TiCo<sub>4</sub>Al<sub>3</sub> (P4/mmm)
functional: r2SCAN
mean density of states in a window of roughly ±0.2 eV centred on E<sub>F</sub>: 0.595 states/eV per atom

Hf<sub>2</sub>ON<sub>2</sub> (P2<sub>1</sub>/m)
functional: r2SCAN
electron effective mass for density of states calculations: 1.1 m_e
effective density of states in the conduction band at room temperature: 3.1e+19 cm⁻³
splitting between the lowest and second-lowest conduction bands: 0.44 eV
m<sub>h</sub>*: 0.43 m_e
hole DOS mass m<sub>dh</sub>: 1.4 m_e
N<sub>V</sub> (300 K): 4e+19 cm⁻³

Pb<sub>4</sub>ZnS<sub>5</sub> (R-3m)
functional: PBEsol
frequency of the lowest Γ-point optical mode (negative values denote imaginary frequencies): 28.25 cm⁻¹

HfO<sub>2</sub> (Pca2<sub>1</sub>), defect pair of a lanthanum substitutional on hafnium and a lanthanum substitutional on hafnium (La<sub>Hf</sub>–La<sub>Hf</sub>)
functional: HSE06
remark: the host may rearrange around La_Hf–La_Hf(+1)
(+1/0) CTL above the VBM: 0.69 eV
donor ionization energy (+1/0): 5.40 eV